Calculated properties

DFT (PBEsol) predicts that Cd2SSe in P-4m2, no. 115 has a volume of 26.4 Å³/atom.
r2SCAN meta-GGA predicts that Ca2Cu4AlSi3 in P-4m2, no. 115 has a reflectance (450 nm) of 39 %, a reflectance (550 nm) of 46 %, a reflectance (633 nm) of 53 % and a reflectance (650 nm) of 55 %.
r2SCAN meta-GGA predicts that Si2BP in I-42d has a volume of 15.2 Å³/atom.
LAK gives W8Al3B in P422, no. 89 (remark: doubtful: it includes the strain energy of another functional's geometry) an energy of mixing from W2B and W2Al in the I4/mcm structure of 43.36 meV/atom.
r2SCAN meta-GGA predicts that La2Rh2Ga in C2/c, no. 15 has a states at the Fermi level of 0.45 per eV per atom.
SevenNet-l3i5 (machine-learned potential) gives Y4ScSe4 in I4/m, no. 87 a formation energy of -1.49 eV/atom.
r²SCAN+rVV10 gives NH4N2SO2F5 in P21/m an electron density of states mass of 5.8 m_e, an effective density of conduction states at 300 K of 3.5e+20 per cm³, a distance to the next conduction band of 0.00 eV, a hole mass of 39 m_e, a hole density of states mass of 27 m_e and an effective density of valence states at 300 K of 3.6e+21 per cm³.
HSE06 hybrid DFT gives Cd3TeO6 in P21/c, no. 14 a formation energy of -1.12 eV/atom.
r2SCAN meta-GGA gives In2Ge3O2 in P-421m, no. 113 a formation energy of -0.86 eV/atom.
HSE06+SOC predicts that CB electrons in Al4TiO8 in C2/m, no. 12 has a Seebeck coefficient at 900 K (doping 1e+18 per cm³) of -751 μV/K, a Seebeck coefficient at 900 K (doping 1e+19 per cm³) of -552 μV/K, a Seebeck coefficient at 900 K (doping 1e+20 per cm³) of -353 μV/K and a Seebeck coefficient at 900 K (doping 1e+21 per cm³) of -146 μV/K.
r2SCAN meta-GGA gives 3R-CaGe2 in R-3m, no. 166 (remark: metallic, and in good metals electrons carry most of the heat) an electronic thermal conductivity by Wiedemann Franz at 300 K of 14 W/(m K), a bulk over shear modulus of 1.26, a longitudinal sound speed of 5.24 km/s, a transverse sound speed of 3.26 km/s, a mean sound speed of 3.59 km/s, a Debye temperature of 371 K and a minimum lattice thermal conductivity of 0.79 W/(m K).
HSE06 hybrid DFT gives chalcopyrite ZnGeN2 a theoretical band gap of 3.01 eV. Measurements on ZnGeN2 (Pna21) find a band gap of 3.3 eV (approximate value).
r2SCAN meta-GGA predicts that Sr3Ca12Al in P4/mmm has a bulk modulus of 18 GPa.
r2SCAN meta-GGA gives Cu2TlAlS4 in I-42m, no. 121 a lowest optical phonon at the zone centre (negative if imaginary) of 60.98 cm⁻¹, a mean lattice thermal conductivity at 300 K of 5.579 W/(m K) and a mean lattice thermal conductivity at 300 K with a single isotope of each element of 5.605 W/(m K).
MACE-MPA-0 (machine-learned potential) predicts that BaSb2O6 in P4/mmm has a lowest optical phonon at the zone centre (negative if imaginary) of 65.76 cm⁻¹.
r²SCAN+U gives VMoO5 in Cm, no. 8 (at T = 300 K) a median speed (heat carriers along the worst direction) of 2.0 km/s and a median lifetime (heat carriers along the worst direction) of 12 ps.